Calculated properties

We ran r²SCAN on Ba5B3O9Cl (space group #20) and found that its barium 5p occupation number per atom is 5.9, its centre of gravity of the occupied Ba 5p states with respect to the top of the valence band is -10.86 eV, its boron 2p occupation number per atom is 1.1, its centre of gravity of the occupied B 2p states with respect to the top of the valence band is -3.81 eV, its oxygen 2p occupation number per atom is 5.2 and its centre of gravity of the occupied O 2p states with respect to the top of the valence band is -2.27 eV. When Ge2ON2 (110) on a cubic carbon (110) substrate is calculated with r2SCAN+rVV10, the separation work is 2.54 J m⁻² and the minimum interfacial distance is 1.39 Å.